Calculated properties

* Gd4Mo4O11 (Pbam): r²SCAN+U max. AM spin splitting 0.03 eV, average altermagnetic spin splitting 0.005 eV, E(lowest non-altermagnetic order) − E(lowest altermagnetic order) 0.4 meV per magnetic atom
* Ba4Mn2ScSbO10F (I4_1md): DFT-r2SCAN max. AM spin splitting 0.68 eV, average altermagnetic spin splitting 0.271 eV, E(lowest non-altermagnetic order) − E(lowest altermagnetic order) 6.1 meV per magnetic atom